- BaHfV2O8 (P-3m1), holes: HSE06 + SOC Seebeck coefficient at 300 K (doping 1e+18 per cm³) 631 μV/K, Seebeck coefficient at 300 K (doping 1e+19 per cm³) 432 μV/K, Seebeck coefficient at 300 K (doping 1e+20 per cm³) 235 μV/K, Seebeck coefficient at 300 K (doping 1e+21 per cm³) 75 μV/K
- ordered In0.5Al0.5F2 (C2/c), conduction-band electrons: HSE06 + SOC Seebeck coefficient at 300 K (doping 1e+18 per cm³) -618 μV/K, Seebeck coefficient at 300 K (doping 1e+19 per cm³) -420 μV/K, Seebeck coefficient at 300 K (doping 1e+20 per cm³) -222 μV/K, Seebeck coefficient at 300 K (doping 1e+21 per cm³) -47 μV/K
- Ag2 S2 Se2 Sn1 Sr1 (C2), free holes: HSE06 + SOC Seebeck coefficient at 300 K (doping 1e+18 per cm³) 380 μV/K, Seebeck coefficient at 300 K (doping 1e+19 per cm³) 192 μV/K, Seebeck coefficient at 300 K (doping 1e+20 per cm³) 59 μV/K
- KErO2 (R-3m), electrons: HSE06 Seebeck coefficient at 300 K (doping 1e+18 per cm³) -548 μV/K, Seebeck coefficient at 300 K (doping 1e+19 per cm³) -352 μV/K, Seebeck coefficient at 300 K (doping 1e+20 per cm³) -169 μV/K, Seebeck coefficient at 300 K (doping 1e+21 per cm³) -48 μV/K
- bridgmanite (MgSiO3) (Pnma), free holes: HSE06 + SOC Seebeck coefficient at 300 K (doping 1e+18 per cm³) 717 μV/K, Seebeck coefficient at 300 K (doping 1e+19 per cm³) 519 μV/K, Seebeck coefficient at 300 K (doping 1e+20 per cm³) 328 μV/K, Seebeck coefficient at 300 K (doping 1e+21 per cm³) 161 μV/K
- ordered Cd0.5Zn0.5GeP2 (I-4), free holes: HSE06 + SOC Seebeck coefficient at 300 K (doping 1e+18 per cm³) 495 μV/K, Seebeck coefficient at 300 K (doping 1e+19 per cm³) 306 μV/K, Seebeck coefficient at 300 K (doping 1e+20 per cm³) 148 μV/K, Seebeck coefficient at 300 K (doping 1e+21 per cm³) 48 μV/K
- Bi2 Pd3 S2 (C2/m), conduction-band electrons: r2SCAN + SOC (remark: The undoped crystal's own electrons and holes change the coefficient by 10 μV/K or more up to 10²¹ per cm³ at 300 K, up to 10²¹ at 600 K and up to 10²¹ at 900 K, and the second set's often at heavier doping and lower temperature too. Those values hang on the overlap, and on giving electrons and holes the same relaxation time. r2SCAN can close a real gap. HSE06 gives these bands no gap) Seebeck coefficient at 300 K (doping 1e+18 per cm³) -6 μV/K, Seebeck coefficient at 300 K (doping 1e+19 per cm³) -6 μV/K, Seebeck coefficient at 300 K (doping 1e+20 per cm³) -6 μV/K, Seebeck coefficient at 300 K (doping 1e+21 per cm³) -2 μV/K
- ordered Mg0.5Hg0.5Se (R3m), conduction-band electrons: r2SCAN + SOC (remark: The undoped crystal's own electrons and holes change the coefficient by 10 μV/K or more up to 10¹⁸ per cm³ at 900 K, and the second set's often at heavier doping and lower temperature too. Those values hang on the gap, and on giving electrons and holes the same relaxation time. r2SCAN usually makes a gap too narrow. HSE06 gives these bands a gap of 1.00 eV) Seebeck coefficient at 300 K (doping 1e+18 per cm³) -187 μV/K, Seebeck coefficient at 300 K (doping 1e+19 per cm³) -61 μV/K
- Ba3 Se1 Te2 (Immm), free holes: HSE06 + SOC Seebeck coefficient at 300 K (doping 1e+18 per cm³) 452 μV/K, Seebeck coefficient at 300 K (doping 1e+19 per cm³) 266 μV/K, Seebeck coefficient at 300 K (doping 1e+20 per cm³) 124 μV/K, Seebeck coefficient at 300 K (doping 1e+21 per cm³) 47 μV/K
- Ca3 Mo1 O6 (R-3), free holes: HSE06 + SOC (remark: The holes are so heavy that they may hop rather than move in bands, which the calculation assumes) Seebeck coefficient at 300 K (doping 1e+18 per cm³) 774 μV/K, Seebeck coefficient at 300 K (doping 1e+19 per cm³) 575 μV/K, Seebeck coefficient at 300 K (doping 1e+20 per cm³) 377 μV/K, Seebeck coefficient at 300 K (doping 1e+21 per cm³) 176 μV/K
- Cd4Te2SeS (I-42m), holes: r2SCAN + SOC (remark: The undoped crystal's own electrons and holes change the coefficient by 10 μV/K or more up to 10¹⁸ per cm³ at 900 K, and the second set's often at heavier doping and lower temperature too. Those values hang on the gap, and on giving electrons and holes the same relaxation time. r2SCAN usually makes a gap too narrow. HSE06 gives these bands a gap of 1.16 eV) Seebeck coefficient at 300 K (doping 1e+18 per cm³) 399 μV/K, Seebeck coefficient at 300 K (doping 1e+19 per cm³) 223 μV/K, Seebeck coefficient at 300 K (doping 1e+20 per cm³) 115 μV/K, Seebeck coefficient at 300 K (doping 1e+21 per cm³) 43 μV/K
- rhombohedral NdOF, conduction-band electrons: HSE06 Seebeck coefficient at 300 K (doping 1e+18 per cm³) -646 μV/K, Seebeck coefficient at 300 K (doping 1e+19 per cm³) -448 μV/K, Seebeck coefficient at 300 K (doping 1e+20 per cm³) -250 μV/K, Seebeck coefficient at 300 K (doping 1e+21 per cm³) -67 μV/K
- Ca1 O2 (Pna2_1), free holes: r2SCAN + SOC (remark: The holes are so heavy that they may hop rather than move in bands, which the calculation assumes) Seebeck coefficient at 300 K (doping 1e+18 per cm³) 789 μV/K, Seebeck coefficient at 300 K (doping 1e+19 per cm³) 591 μV/K, Seebeck coefficient at 300 K (doping 1e+20 per cm³) 394 μV/K, Seebeck coefficient at 300 K (doping 1e+21 per cm³) 204 μV/K
- cubic TiS2 (Fd-3m), holes: r2SCAN + SOC (remark: The undoped crystal's own electrons and holes change the coefficient by 10 μV/K or more up to 10¹⁹ per cm³ at 300 K, up to 10²⁰ at 600 K and up to 10²⁰ at 900 K, and the second set's often at heavier doping and lower temperature too. Those values, of which some even have their sign reversed, hang on the gap, and on giving electrons and holes the same relaxation time. r2SCAN usually makes a gap too narrow. HSE06 gives these bands a gap of 0.23 eV) Seebeck coefficient at 300 K (doping 1e+18 per cm³) -10 μV/K, Seebeck coefficient at 300 K (doping 1e+19 per cm³) 32 μV/K, Seebeck coefficient at 300 K (doping 1e+20 per cm³) 99 μV/K, Seebeck coefficient at 300 K (doping 1e+21 per cm³) 58 μV/K
- F3 In1 (Pm-3m), conduction-band electrons: r2SCAN + SOC Seebeck coefficient at 300 K (doping 1e+18 per cm³) -387 μV/K, Seebeck coefficient at 300 K (doping 1e+19 per cm³) -197 μV/K, Seebeck coefficient at 300 K (doping 1e+20 per cm³) -60 μV/K
- HgCdTe2 (Cm), holes: r2SCAN + SOC (remark: The undoped crystal's own electrons and holes change the coefficient by 10 μV/K or more up to 10¹⁸ per cm³ at 300 K, up to 10¹⁹ at 600 K and up to 10²⁰ at 900 K, and the second set's often at heavier doping and lower temperature too. Those values, of which some even have their sign reversed, hang on the gap, and on giving electrons and holes the same relaxation time. r2SCAN usually makes a gap too narrow. HSE06 gives these bands a gap of 0.45 eV) Seebeck coefficient at 300 K (doping 1e+18 per cm³) 261 μV/K, Seebeck coefficient at 300 K (doping 1e+19 per cm³) 238 μV/K, Seebeck coefficient at 300 K (doping 1e+20 per cm³) 104 μV/K, Seebeck coefficient at 300 K (doping 1e+21 per cm³) 27 μV/K
- ordered Mg0.25Hg0.25Zn0.5S (I-42m), free holes: r2SCAN + SOC Seebeck coefficient at 300 K (doping 1e+18 per cm³) 590 μV/K, Seebeck coefficient at 300 K (doping 1e+19 per cm³) 394 μV/K, Seebeck coefficient at 300 K (doping 1e+20 per cm³) 211 μV/K, Seebeck coefficient at 300 K (doping 1e+21 per cm³) 83 μV/K
- AgCuTiTe3 (C2/m), electrons: HSE06 + SOC Seebeck coefficient at 300 K (doping 1e+18 per cm³) -569 μV/K, Seebeck coefficient at 300 K (doping 1e+19 per cm³) -371 μV/K, Seebeck coefficient at 300 K (doping 1e+20 per cm³) -175 μV/K, Seebeck coefficient at 300 K (doping 1e+21 per cm³) -18 μV/K
- Cu2 Mg1 Sn1 Te4 (I-42m), conduction-band electrons: HSE06 + SOC Seebeck coefficient at 300 K (doping 1e+18 per cm³) -405 μV/K, Seebeck coefficient at 300 K (doping 1e+19 per cm³) -215 μV/K, Seebeck coefficient at 300 K (doping 1e+20 per cm³) -74 μV/K, Seebeck coefficient at 300 K (doping 1e+21 per cm³) -30 μV/K
- Li2 Pd1 (P6/mmm), free holes: HSE06 + SOC Seebeck coefficient at 300 K (doping 1e+18 per cm³) -3 μV/K, Seebeck coefficient at 300 K (doping 1e+19 per cm³) -3 μV/K, Seebeck coefficient at 300 K (doping 1e+20 per cm³) -3 μV/K, Seebeck coefficient at 300 K (doping 1e+21 per cm³) -3 μV/K
- Rb2UO2Cl4·2H2O (P-1), free holes: r2SCAN + SOC (remark: The holes are so heavy that they may hop rather than move in bands, which the calculation assumes) Seebeck coefficient at 300 K (doping 1e+18 per cm³) 687 μV/K, Seebeck coefficient at 300 K (doping 1e+19 per cm³) 489 μV/K, Seebeck coefficient at 300 K (doping 1e+20 per cm³) 292 μV/K, Seebeck coefficient at 300 K (doping 1e+21 per cm³) 100 μV/K
- Ba1 Ge1 N2 (Cmce), conduction-band electrons: r2SCAN + SOC Seebeck coefficient at 300 K (doping 1e+18 per cm³) -360 μV/K, Seebeck coefficient at 300 K (doping 1e+19 per cm³) -175 μV/K, Seebeck coefficient at 300 K (doping 1e+20 per cm³) -53 μV/K, Seebeck coefficient at 300 K (doping 1e+21 per cm³) -52 μV/K
- Ba5Sb3F (I4/mcm), electrons: r2SCAN + SOC (remark: The undoped crystal's own electrons and holes change the coefficient by 10 μV/K or more up to 10¹⁸ per cm³ at 900 K, and the second set's often at heavier doping and lower temperature too. Those values hang on the gap, and on giving electrons and holes the same relaxation time. r2SCAN usually makes a gap too narrow. HSE06 gives these bands a gap of 0.95 eV) Seebeck coefficient at 300 K (doping 1e+18 per cm³) -412 μV/K, Seebeck coefficient at 300 K (doping 1e+19 per cm³) -236 μV/K, Seebeck coefficient at 300 K (doping 1e+20 per cm³) -132 μV/K, Seebeck coefficient at 300 K (doping 1e+21 per cm³) -41 μV/K
- Cd2 O4 Sn1 (Pbam), conduction-band electrons: r2SCAN + SOC Seebeck coefficient at 300 K (doping 1e+18 per cm³) -277 μV/K, Seebeck coefficient at 300 K (doping 1e+19 per cm³) -109 μV/K, Seebeck coefficient at 300 K (doping 1e+20 per cm³) -28 μV/K
- Ge1 Hf3 O8 (P-43m), free holes: r2SCAN + SOC (remark: The holes are so heavy that they may hop rather than move in bands, which the calculation assumes) Seebeck coefficient at 300 K (doping 1e+18 per cm³) 854 μV/K, Seebeck coefficient at 300 K (doping 1e+19 per cm³) 656 μV/K, Seebeck coefficient at 300 K (doping 1e+20 per cm³) 458 μV/K, Seebeck coefficient at 300 K (doping 1e+21 per cm³) 260 μV/K
- pyrochlore La2Ti2O7 (Fd-3m), electrons: HSE06 + SOC Seebeck coefficient at 300 K (doping 1e+18 per cm³) -551 μV/K, Seebeck coefficient at 300 K (doping 1e+19 per cm³) -355 μV/K, Seebeck coefficient at 300 K (doping 1e+20 per cm³) -174 μV/K, Seebeck coefficient at 300 K (doping 1e+21 per cm³) -84 μV/K
- B2 S4 Sr1 (R-3), free holes: r2SCAN + SOC Seebeck coefficient at 300 K (doping 1e+18 per cm³) 732 μV/K, Seebeck coefficient at 300 K (doping 1e+19 per cm³) 533 μV/K, Seebeck coefficient at 300 K (doping 1e+20 per cm³) 336 μV/K, Seebeck coefficient at 300 K (doping 1e+21 per cm³) 145 μV/K
- Ag1 In1 Mg1 Se3 (Cm), free holes: r2SCAN + SOC (remark: The undoped crystal's own electrons and holes change the coefficient by 10 μV/K or more up to 10¹⁸ per cm³ at 600 K and up to 10¹⁹ at 900 K, and the second set's often at heavier doping and lower temperature too. Those values hang on the gap, and on giving electrons and holes the same relaxation time. r2SCAN usually makes a gap too narrow. HSE06 gives these bands a gap of 1.21 eV) Seebeck coefficient at 300 K (doping 1e+18 per cm³) 588 μV/K, Seebeck coefficient at 300 K (doping 1e+19 per cm³) 389 μV/K, Seebeck coefficient at 300 K (doping 1e+20 per cm³) 194 μV/K, Seebeck coefficient at 300 K (doping 1e+21 per cm³) 42 μV/K
- F2 Sr2 Te2 Zn1 (P-4m2), free holes: r2SCAN + SOC Seebeck coefficient at 300 K (doping 1e+18 per cm³) 520 μV/K, Seebeck coefficient at 300 K (doping 1e+19 per cm³) 324 μV/K, Seebeck coefficient at 300 K (doping 1e+20 per cm³) 149 μV/K, Seebeck coefficient at 300 K (doping 1e+21 per cm³) 104 μV/K
- As3 Ga4 N1 (P-43m), conduction-band electrons: r2SCAN + SOC (remark: The undoped crystal's own electrons and holes change the coefficient by 10 μV/K or more up to 10²⁰ per cm³ at 300 K, up to 10²⁰ at 600 K and up to 10²⁰ at 900 K, and the second set's often at heavier doping and lower temperature too. Those values, of which some even have their sign reversed, hang on the overlap, and on giving electrons and holes the same relaxation time. r2SCAN can close a real gap. HSE06 gives these bands no gap) Seebeck coefficient at 300 K (doping 1e+18 per cm³) 11 μV/K, Seebeck coefficient at 300 K (doping 1e+19 per cm³) 10 μV/K, Seebeck coefficient at 300 K (doping 1e+20 per cm³) -4 μV/K
- As2 Ca1 Sr1 Zn1 (Cmc2_1), conduction-band electrons: HSE06 + SOC Seebeck coefficient at 300 K (doping 1e+18 per cm³) -388 μV/K, Seebeck coefficient at 300 K (doping 1e+19 per cm³) -200 μV/K, Seebeck coefficient at 300 K (doping 1e+20 per cm³) -69 μV/K
- As1 Nb1 Ni1 (Pnma), conduction-band electrons: r2SCAN + SOC (remark: The undoped crystal's own electrons and holes change the coefficient by 10 μV/K or more up to 10²¹ per cm³ at 300 K, up to 10²¹ at 600 K and up to 10²¹ at 900 K, and the second set's often at heavier doping and lower temperature too. Those values, of which some even have their sign reversed, hang on the overlap, and on giving electrons and holes the same relaxation time. r2SCAN can close a real gap. HSE06 gives these bands no gap) Seebeck coefficient at 300 K (doping 1e+18 per cm³) 14 μV/K, Seebeck coefficient at 300 K (doping 1e+19 per cm³) 14 μV/K, Seebeck coefficient at 300 K (doping 1e+20 per cm³) 8 μV/K, Seebeck coefficient at 300 K (doping 1e+21 per cm³) -40 μV/K